Calculated properties

We ran r2SCAN+rVV10 on the (001) surface of OPb in P2<sub>1</sub>2<sub>1</sub>2<sub>1</sub>, orthorhombic (slab thickness = 13.0 Å) and found that its surface electron affinity (EA) is 2.8 eV.

We ran DFT (r2SCAN) on SrLuGe4N7 in P63mc and found that its electron density-of-states effective mass is 0.26 m₀, its effective density of states for electrons at T = 300 K is 3.4e+18 cm^-3, its energy separation to the next conduction band is 0.66 eV, its effective mass of holes is 2.3 m₀, its effective hole mass for density of states calculations is 6.1 m₀ and its effective valence band density of states (300 K) is 3.8e+20 cm^-3.

We ran r2SCAN0 on iridarsenite (IrAs2) in P21/c and found that its theoretical energy band gap is 2.1 eV. Measurements on it find an optical gap of 1.0 eV (arsenopyrite type, powder, 298 K, approximate value, diffuse reflectance).

We ran r2SCAN+rVV10 on the Os(0001)/diamond-type C(110) interface (remark: this method failed its lab check) and found that its work of separation (WoS) is 5.16 J/m^2, its metal–substrate work of adhesion W<sub>a</sub> (not exceeding 2σ_metal) is 5.16 J/m^2 and its wetting angle is 65 deg.

When AuCuDy<sub>2</sub> in Fm-3m, cubic is calculated with PBEsol+SOC, the magnetization M is 2.3 Bohr magnetons per atom.

When Cu<sub>5</sub>Mn<sub>2</sub>O<sub>18</sub>P<sub>4</sub> in C2, monoclinic is calculated with r2SCAN+U shifted to the HSE06 gap, the refractive index for 589 nm light polarised at an angle of 7° to the a-axis is 1.96, the n<sub>b</sub>(589 nm) is 2.00 and the refractive index at 589 nm approximately along c* is 2.16.

We ran DFT (r2SCAN) on NiPt<sub>2</sub>Sc<sub>4</sub> in R-3m, rhombohedral and found that its formation energy per atom is -1.0 eV atom⁻¹.

When Li2ZnH4 in Pnma is calculated with hybrid DFT (HSE06), the theoretical smallest direct band-gap energy E<sub>g</sub>,dir is 4.89 eV and the theoretical fundamental gap including spin–orbit effects is 4.40 eV.

We ran DFT (r2SCAN) on ordered MgGeAs<sub>1.5</sub>P<sub>0.5</sub> in C2, monoclinic and found that its powder SHG coefficient is 88.7 pm/V, its maximum SHG coefficient d for parallel pump and harmonic polarizations is 122 pm/V and its Miller's rule coefficient Δ is 0.141 pm/V.

We ran r2SCAN+rVV10 on C<sub>18</sub>H<sub>30</sub>N<sub>4</sub>O<sub>8</sub>S<sub>2</sub> in P-1, triclinic and found that its electron mass 2° off the a-axis is 1.3 m₀ and its electron effective mass in a direction tilted 4 degrees from the c axis is 4.5 m₀.

We ran r2SCAN+rVV10 shifted to the HSE06 gap on H2O in Cmc21 and found that its threshold energy for direct absorption of 1 per micrometer is 7.70 eV, its theoretical onset–gap separation (E<sub>onset</sub> − E<sub>gap</sub>) is 0.31 eV, its threshold energy for direct absorption of 10 per micrometer is 8.33 eV, its 589 nm absorption coefficient due to k-conserving transitions is 0.00 per μm and its ideal solar cell efficiency for a 0.5 μm thick absorber with direct absorption only is 0.0 %.

When MnRu<sub>4</sub>Ta<sub>3</sub> in Pmmm, orthorhombic is calculated with DFT (r2SCAN), the volume per atom is 15 Å³/atom.

When Al<sub>4</sub>GaPt in I4<sub>1</sub>/amd, tetragonal is calculated with DFT (r2SCAN), the resistivity–mean free path product along the worst axis is 17.1 ×10⁻¹⁶ Ω m².

We ran r2SCAN with HSE06 band edges on antisite sulfur on the tin sublattice (S<sub>Sn</sub>) in Mg<sub>2</sub>S<sub>4</sub>Sn in Pnma, orthorhombic and found that its ZPL (e⁻ capture at q = +2) is 1.69 eV and its reorganization energy for electron capture by the q = +2 defect is 1.11 eV.

We ran DFT (r2SCAN) on MgSe in R3m, rhombohedral (remark: without LO-TO splitting) and found that its highest phonon wavenumber at q = 0 (without LO–TO splitting) is 324 cm⁻¹.

When the (13-1) surface of Mg<sub>2</sub>MnO<sub>8</sub>P<sub>2</sub> in P2<sub>1</sub>/c, monoclinic (O termination above O, O and O) is calculated with r2SCAN+U, the occupied surface-state level above the bulk VBM is 0.90 eV, the lowest empty surface level below the bottom of the conduction band is 0.33 eV and the mean in-plane tensile surface stress is 0.5 N/m.

We ran r2SCAN+rVV10 on C<sub>10</sub>Si<sub>9</sub>Ti in P-4m2, tetragonal and found that its theoretical energy band gap is 1.4 eV.

We ran r2SCAN+SOC on conduction-band electrons in Be<sub>2</sub>Te<sub>3</sub>Zn in Cc, monoclinic and found that its maximum PF/τ at 300 K is 14 ×10¹⁰ W/(m K² s), its maximum PF/τ at 600 K is 37 ×10¹⁰ W/(m K² s) and its maximum PF/τ at 900 K is 72 ×10¹⁰ W/(m K² s).

We ran r2SCAN+rVV10 with HSE06 band edges on trigonal La<sub>2</sub>O<sub>3</sub>(0001) with a La<sub>2</sub>O<sub>2</sub>S(0001) overlayer and found that its valence band offset E<sub>v</sub>(La<sub>2</sub>O<sub>2</sub>S) − E<sub>v</sub>(La<sub>2</sub>O<sub>3</sub>) is 0.758 eV and its conduction band offset E<sub>c</sub>(La<sub>2</sub>O<sub>2</sub>S) − E<sub>c</sub>(La<sub>2</sub>O<sub>3</sub>) is -0.433 eV.

When Nb12RhAu3 in Pmmm is calculated with DFT (r2SCAN), the per-atom electron population of the occupied Nb(4d) states is 4.3, the occupied Nb 4d band center relative to the Fermi level is -2.11 eV, the per-atom electron population of the occupied Rh(4d) states is 8.1, the occupied Rh 4d band center relative to the Fermi level is -3.27 eV, the per-atom electron population of the occupied Au(5d) states is 9.4 and the occupied Au 5d band center relative to the Fermi level is -5.75 eV.

We ran r2SCAN with HSE06 band edges on a substitutional antimony impurity at the tin site (Sb<sub>Sn</sub>) in Hf<sub>3</sub>O<sub>8</sub>Sn in P2, monoclinic (in the growth environment that most promotes this defect) and found that its formation energy at the VBM for charge state +1 is -3.29 eV and its formation energy at the VBM for charge state -1 is 4.43 eV.

When BaLa<sub>2</sub>MnN<sub>4</sub> in Cmcm, orthorhombic is calculated with DFT (r2SCAN), the volume per atom is 18 Å³/atom.

We ran HSE06+SOC on electrons in YSc3O6 in Ia-3 and found that its S (900 K, doping 1e+18 cm⁻³) is -640 uV/K, its S (900 K, doping 1e+19 cm⁻³) is -442 uV/K, its S (900 K, doping 1e+20 cm⁻³) is -248 uV/K and its S (900 K, doping 1e+21 cm⁻³) is -80 uV/K.

When C13H14Cl2SiZr in P-1 is calculated with r2SCAN+rVV10, the conduction-band effective mass at 16° to the b direction is 4.5 m₀, the electron mass 16° off the a-axis is 5.2 m₀ and the effective mass of electrons at an angle of 8° to the normal of the ab plane is 15 m₀.

We ran DFT (r2SCAN) on Ti3InC in Cmcm and found that its electronic density of states at the Fermi level N(E<sub>F</sub>) is 0.72 per eV per atom.

When OsGa2 in Fddd is calculated with DFT (r2SCAN), the Fröhlich coupling constant α for holes is 0.287, the hole-polaron binding energy E<sub>b</sub> is 7.1 meV, the m<sub>pol</sub> (holes) is 0.21 m₀ and the ⟨ħω_LO⟩ is 24 meV.

We ran DFT (r2SCAN) on CGaSbY<sub>4</sub> in Cmcm, orthorhombic and found that its CIELAB lightness is 70, its CIELAB a* is 4, its color parameter b* is 2 and its C* is 4.

We ran hybrid DFT (HSE06) on AgBaSbSr in F-43m, cubic (constrained to the BaSrAgBi lattice) and found that its average nearest-neighbor distance is 3.580 angstrom and its ⟨d⟩ from the Sb site to its 8 NNs is 3.580 angstrom.

We ran DFT (r2SCAN) on La<sub>11</sub>O<sub>24</sub>Y<sub>5</sub> in C2, monoclinic and found that its hole mass 17° off the bc-plane normal is 1.9 m₀, its effective mass of holes in the b direction is 2.4 m₀ and its effective hole mass along a direction tilted 17° from the c axis is 2.7 m₀.

We ran hybrid DFT (HSE06) on IrKTe<sub>2</sub> in P-3m1, trigonal and found that its volume per atom is 28 Å³/atom.

When AcLu3O6 in Cm is calculated with hybrid DFT (HSE06), the CBM effective mass is 0.53 m₀.

We ran r2SCAN+rVV10 with HSE06 band edges on InVO<sub>4</sub>(010) with a CaF<sub>2</sub>(111) overlayer and found that its valence band offset E<sub>v</sub>(CaF<sub>2</sub>) − E<sub>v</sub>(InVO<sub>4</sub>) is -0.97 eV and its conduction band offset E<sub>c</sub>(CaF<sub>2</sub>) − E<sub>c</sub>(InVO<sub>4</sub>) is 3.87 eV.